DFT results

Calculations on CaCl<sub>4</sub>Hg<sub>2</sub> (P2<sub>1</sub>/c) with r2SCAN+rVV10 yield a conventional cell volume (Z = 2) of 396.9 Å³ and a volume per atom of 28.35 Å³.
Calculations on Al<sub>3</sub>La<sub>2</sub>Ru (P6<sub>3</sub>/mmc) with r2SCAN meta-GGA yield a conventional cell volume (12 atoms) of 253.9 Å³ and a volume per atom of 21.16 Å³.
With r2SCAN meta-GGA, we obtain for Ba3CaLa2Nb2O12 (Pm) a unit cell volume of 314.1 Å³, a number of formula units Z of 1 and a volume per atom of 15.70 Å³.
With BEEF-vdW, we obtain for NSc<sub>2</sub>Si<sub>2</sub>Y<sub>2</sub> (I4/mmm) a unit cell volume (Z = 2) of 276.0 Å³ and a volume per atom of 19.71 Å³.
Calculations on Pd2Si (P-62m) with DFT (PBEsol) yield a unit cell volume (Z = 3) of 124.8 Å³.
Calculations on eta-AuSn<sub>4</sub> (Ccce) with BEEF-vdW yield a cell volume (Z = 4) of 547.0 Å³.
With r2SCAN meta-GGA, we obtain for Np2P2H (Ibam) a conventional cell volume of 375.4 Å³ and a number of formula units Z of 4.
Calculations on AlAsGaN (P3m1) with PET-OMat-S (machine-learned potential) yield a volume of the conventional unit cell of 68.20 Å³, a number of formula units Z of 1 and a volume per atom of 17.05 Å³.
With r2SCAN meta-GGA, we obtain for Sr2YTaO6 (P21/c) a unit-cell volume of 281.8 Å³, a number of formula units Z of 2 and a volume per atom of 14.09 Å³.
With DFT (PBE), we obtain for La<sub>2</sub>Ni<sub>2</sub>Sb<sub>7</sub>Sm (Cmmm) a volume of the conventional unit cell (24 atoms) of 613.4 Å³ and a volume per atom of 25.56 Å³.
With r2SCAN meta-GGA, we obtain for CdI2-type RhTe<sub>2</sub> a unit cell volume (Z = 1) of 74.16 Å³.
With r2SCAN+rVV10, we obtain for CoH<sub>2</sub>O<sub>4</sub>Rh (C2/m) a cell volume of 133.4 Å³ and a number of formula units Z of 2.